Calculated properties

| formula | symmetry | method | result |
|---|---|---|---|
| CoGe | Pm-3m | GGA-PBE | unit cell volume 25.11 Å³; number of formula units Z 1; volume per atom 12.55 Å³ |
| InSnSe3 | P-31m | HSE06+D3 | unit cell volume (Z = 2) 282.8 Å³ |